DFT results

Ti3IrGa2 (space group C2/c) | r²SCAN | free-carrier plasma frequency 2.21 eV | root-mean-square Fermi velocity 1.98 ×10⁵ m/s | resistivity–mean free path product (ρλ) 22.8 ×10⁻¹⁶ Ω m² | minimum plasma frequency 2.08 eV | ωp,max 2.27 eV | ρ × λ (best axis) 21.9 ×10⁻¹⁶ Ω m²
MgAg6Ga5 (space group C2/m) | r²SCAN | free-carrier plasma frequency 7.05 eV | root-mean-square Fermi velocity 10.1 ×10⁵ m/s | resistivity–mean free path product (ρλ) 10.6 ×10⁻¹⁶ Ω m² | minimum plasma frequency 6.28 eV | ωp,max 7.67 eV | ρ × λ (best axis) 8.87 ×10⁻¹⁶ Ω m²
Ta₂AgAl₃ (space group P6₃/mmc, no. 194) | r²SCAN | free-carrier plasma frequency 2.58 eV | root-mean-square Fermi velocity 4.65 ×10⁵ m/s | resistivity–mean free path product (ρλ) 35.5 ×10⁻¹⁶ Ω m² | minimum plasma frequency 1.98 eV | ωp,max 3.50 eV | ρ × λ (best axis) 20.6 ×10⁻¹⁶ Ω m²
MgAg₄Ga (space group P4/mmm, no. 123) | r²SCAN | free-carrier plasma frequency 7.64 eV | root-mean-square Fermi velocity 12.2 ×10⁵ m/s | resistivity–mean free path product (ρλ) 10.8 ×10⁻¹⁶ Ω m² | minimum plasma frequency 7.58 eV | ωp,max 7.75 eV | ρ × λ (best axis) 10.5 ×10⁻¹⁶ Ω m²